Calculated properties

ZrGeO4 (space group I41/amd) by PBEsol → static k value 15
Ag5In2Sn (space group I4/mmm) by r2SCAN → plasma frequency ωp 7.03 eV, square root of the mean-square Fermi velocity 11.2 ×10⁵ m/s, ρ0 × λ 11.7 ×10⁻¹⁶ Ω m², ωp,min 6.51 eV, ħω_p (max) 7.28 eV, ρλ product along the best axis 11.1 ×10⁻¹⁶ Ω m²